{"compound": "Zn2In2S5", "space_group": "#186", "method": "r2SCAN+rVV10", "mean atoms-in-molecules (AIM) basin volume for Zn [Å^3]": 13.3, "mean atoms-in-molecules (AIM) basin volume for In [Å^3]": 16.8, "mean atoms-in-molecules (AIM) basin volume for S [Å^3]": 27.2}
{"compound": "Ba2TiOF6", "space_group": "#9", "system": "positive charge carriers (holes)", "method": "HSE06+SOC", "largest ratio of power factor to scattering time at 300 K [×10¹⁰ W/(m K² s)]": 13, "largest ratio of power factor to scattering time at 600 K [×10¹⁰ W/(m K² s)]": 12, "largest ratio of power factor to scattering time at 900 K [×10¹⁰ W/(m K² s)]": 11}
{"compound": "Ag3SbF12", "space_group": "#2", "method": "DFT (r2SCAN)", "conduction-band effective mass [m_e]": 0.71}
{"compound": "KPbCoBr5", "space_group": "#15", "method": "hybrid DFT (HSE06)", "theoretical Eg [eV]": 3.43}
{"compound": "Tl2B2Se7", "space_group": "#15", "method": "r2SCAN+rVV10", "bulk modulus K [GPa]": 24}
{"compound": "WMo2Ga8", "space_group": "C2/m", "method": "DFT (r2SCAN)", "minimum molybdenum–gallium bond distance d_min [Å]": 2.54, "shortest Ga–Ga distance [Å]": 2.62, "minimum tungsten–gallium bond distance d_min [Å]": 2.62}
{"compound": "Ba2PdInO6", "space_group": "#225", "method": "DFT (r2SCAN)", "Pd local moment [μ_B]": 0.28, "O local moment [μ_B]": 0.10}
{"compound": "Zr3Fe7B2", "space_group": "#166", "method": "DFT (r2SCAN)", "density of states at the Fermi energy [per eV per atom]": 0.72}
{"compound": "Pt3Ni3GeSi2", "space_group": "I-4m2", "system": "at 6 GPa", "method": "DFT (PBEsol)", "atomic volume [Å3/atom]": 13.8}
{"compound": "MgZn2O3", "space_group": "I4/mmm", "method": "DFT (r2SCAN)", "atomic volume [Å3/atom]": 9.6}
{"compound": "Zr3Ti2Ga3", "space_group": "#193", "system": "neutral vacant gallium site (VGa), Ga-rich regime", "method": "DFT (r2SCAN)", "defect formation energy without geometry optimisation [eV]": 3.36, "total moment difference (final − initial) [μ_B]": 0.8}
{"compound": "Mg3Cu7Zn2", "space_group": "#166", "method": "DFT (r2SCAN)", "main component Vzz of the EFG tensor at Zn [×10²¹ V/m²]": -5.72, "asymmetry parameter of the electric field gradient at Zn": 0.00, "size of the Zn NMR quadrupolar coupling CQ [MHz]": 16.9, "highest nuclear quadrupole resonance frequency of zinc [MHz]": 5.06}
{"compound": "LiCaVO4", "space_group": "#63", "system": "at 300 kelvin", "method": "DFT (r2SCAN)", "lattice thermal conductivity κL [W m⁻¹ K⁻¹]": 5.4, "isotopically pure κph [W m⁻¹ K⁻¹]": 5.4, "κph with boundary scattering for 100 nm grains [W m⁻¹ K⁻¹]": 4.2, "phonon thermal diffusivity [mm²/s]": 2.2, "heat capacity at constant volume (Cv) [MJ/(m³ K)]": 2.43, "anharmonic linewidth/frequency (heat-capacity-weighted, %)": 3.8}
{"compound": "Ca3Al3NbSi2O14", "space_group": "P321", "system": "F on O's site, site 2d at 1/3 2/3 0.78", "method": "r2SCAN with HSE06 band edges", "remark": "further charges may be stable", "number of unpaired electrons (q = +1)": 0.00, "number of unpaired electrons (q = 0)": 1}
{"compound": "RbAlSiO4", "space_group": "#33", "system": "negative charge carriers (e⁻)", "method": "r2SCAN+SOC", "thermopower S with 1e+18 carriers/cm³ at 600 K [μV K⁻¹]": -485, "thermopower S with 1e+19 carriers/cm³ at 600 K [μV K⁻¹]": -290, "thermopower S with 1e+20 carriers/cm³ at 600 K [μV K⁻¹]": -117}
{"compound": "Li5TlO4", "space_group": "P42/nmc", "method": "DFT (r2SCAN)", "mean Bader charge on lithium atoms [e]": 0.88, "mean Bader charge on thallium atoms [e]": 1.38, "mean Bader charge on oxygen atoms [e]": -1.45}
{"compound": "B20 MnSi", "system": "under biaxial strain of +0.5% in the (110) plane", "measured": "unstrained MnSi (cubic B20, P213): ordered moment 0.4 μB (for Mn, helimagnetic ordered state)", "method": "DFT (r2SCAN)", "mean density of states in a window of roughly ±0.2 eV centred on EF [states/eV per atom]": 0.370, "near-EF spin polarization [%]": -7.81, "highest spin moment of any atom [μ_B]": 2.206}
{"compound": "alpha-quartz SiO2", "system": "magnesium-arsenic pair (MgSi–AsSi)", "method": "hybrid DFT (HSE06)", "net magnetic moment of the defect with charge 0 [μ_B]": 1, "net magnetic moment of the defect with charge -1 [μ_B]": 0}
{"compound": "PtAu3Zn8", "space_group": "#69", "method": "DFT (r2SCAN)", "DOS at EF with SOC [per eV per atom]": 0.33}
{"compound": "Ca3Ga2Sn4", "space_group": "#12", "method": "DFT (r2SCAN)", "density of states at the Fermi energy [per eV per atom]": 0.21}
{"compound": "CaGa2Al4", "space_group": "#136", "method": "DFT (r2SCAN)", "bulk modulus K [GPa]": 70}
{"compound": "MnRuAl", "space_group": "#129", "method": "DFT (r2SCAN)", "mean density of states in a window of roughly ±0.2 eV centred on EF [states/eV per atom]": 0.992, "arithmetic mean of the Voigt and Reuss shear moduli [GPa]": 138.2, "VRH Young's modulus [GPa]": 347.0, "elastic tensor component C11 [GPa]": 386.9, "elastic tensor component C12 [GPa]": 135.2, "elastic tensor component C13 [GPa]": 190.5}
{"compound": "NaLi3Np2Se6", "space_group": "#12", "method": "r2SCAN shifted to the HSE06 gap", "RI at 589 nm (14° from the c axis)": 2.75, "index of refraction at 15° to the b-axis for a wavelength of 589 nm": 2.87, "refractive index at 589 nm for light polarized almost perpendicular to the bc plane": 3.31}
{"compound": "MgInAlTe4", "space_group": "#82", "system": "magnesium-site scandium (ScMg)", "method": "r2SCAN+rVV10 with HSE06 band edges", "(+1/0) donor level above the valence band [eV]": 1.67, "(+1/0) donor level below the conduction band [eV]": 0.51, "(0/-1) acceptor level above the valence band [eV]": 1.85, "(0/-1) acceptor level below the conduction band [eV]": 0.34}